First-principles data

At the DFT (PBE) level, InGaO3 (R3c) shows a unit cell volume (hexagonal axes, 30 atoms) of 345.5 Å³.

At the DFT (r2SCAN) level, BaMn(CO3)F2 (P63/m) shows a unit cell volume (Z = 2) of 205.6 Å³ and a volume per atom of 12.85 Å³.

At the r2SCAN+rVV10 level, Ti2ZnAl3 (P63/mmc) shows a unit cell volume of 184.4 Å³ and a number of atoms in the cell of 12.

According to DFT (r2SCAN), Cr6SnSi (R-3) has a unit cell volume (hexagonal axes) of 298.4 Å³, a number of formula units Z of 3 and a volume per atom of 12.43 Å³.